DFT results

[DFT-r2SCAN] Rh9Ni2Fe [P4/mmm, #123]: plasma frequency = 5.95 eV, rms Fermi velocity = 4.34 ×10⁵ m/s, resistivity times mean free path = 6.74 ×10⁻¹⁶ Ω m², lowest plasma frequency = 5.50 eV, highest plasma frequency = 6.16 eV, resistivity times mean free path along best axis = 6.22 ×10⁻¹⁶ Ω m²
[DFT-r2SCAN] YMgInGa [Pmmm]: field gradient Vzz (Y) = 1.67 ×10²¹ V/m², field gradient's asymmetry (Y) = 0.94, field gradient Vzz (Mg) = 0.63 ×10²¹ V/m², field gradient's asymmetry (Mg) = 0.69, quadrupole coupling size (Mg) = 3.06 MHz, highest NQR line (Mg) = 0.851 MHz
[r²SCAN+U] VKOF3 [C2/m, #12]: electrons per atom (filled shells, K 3p) = 6.0, band centre from the valence band top (filled shells, K 3p) = -11.95 eV, electrons per atom (filled shells, V 3d) = 2.9, band centre from the valence band top (filled shells, V 3d) = -3.22 eV, electrons per atom (filled shells, O 2p) = 4.6, band centre from the valence band top (filled shells, O 2p) = -3.04 eV
[r²SCAN with spin–orbit coupling] molybdenum dibromide dioxide (MoO2Br2) [Cc, #9] (remark: The undoped crystal's own electrons and holes change the coefficient by 10 μV/K or more up to 10¹⁸ per cm³ at 900 K, and the second set's often at heavier doping and lower temperature too. Those values hang on the gap, and on giving electrons and holes the same relaxation time. r2SCAN usually makes a gap too narrow. HSE06 gives these bands a gap of 1.98 eV): undoped conductivity over relaxation time (900 K) = 0.0019 ×10¹⁸ per Ω m s
[DFT-r2SCAN] AlSb2O6 [P42/mnm]: volume = 11.3 Å³/atom
[DFT-r2SCAN] BiInTi4 [Cmmm, #65]: states at the Fermi level per eV per atom of its element (Ti 3d) = 0.99, states at the Fermi level per eV per atom of its element (In 5s) = 0.030, states at the Fermi level per eV per atom of its element (In 5p) = 0.20, states at the Fermi level per eV per atom of its element (Bi 6s) = 0.038, states at the Fermi level per eV per atom of its element (Bi 6p) = 0.096
[MACE-MPA-0+D3(BJ) (machine-learned potential)] AlInO3 [R3c, #161], -2% biaxial strain in the (10-10) plane: energy relative to the unstrained cell = 7.822 meV/atom, mean in-plane stress, positive in tension = -6.175 GPa
[r²SCAN+D3(BJ)] SnHf3S7Se [P3m1, #156]: formation energy = -1.52 eV/atom